Computed values

We ran MACE-MPA-0 (machine-learned potential) on Fe3Ni2 in P4/mmm and found that its cell volume (10 atoms) is 115.1 Å³ and its volume per atom is 11.51 Å³.